Computed values

crystal & space group & system & method & D(E) averaged from about 0.4 eV below to about 0.4 eV above EF [states/eV per atom] \\
\hline
Hf2Zn & I4/mmm & Ta-for-Hf substitution, site fraction 1/18 & PBEsol & 0.754 \\